compound & functional & unit cell volume (16 atoms) [Å³] \\
\hline
chalcopyrite MgGeSb$_{2}$ & HSE06 & 500.8 \\